Calculated properties

Task: estimate the DFT-HSE06 result for the (110) surface of RuIr3 (P4/mmm) (3.8 Å film).
Answer: calculated band gap 0.00 eV

Task: estimate the r²SCAN+U result for Sr2AgCuF8 (P-1).
Answer: calculated band gap 1.33 eV

Q: What does DFT-HSE06 give for BiScO3 (Pnma, orthorhombic)?
A: The calculated band gap is 3.89 eV.

Task: estimate the DFT-r2SCAN result for KNbO(P2O7) (P21/c).
Answer: calculated band gap 3.96 eV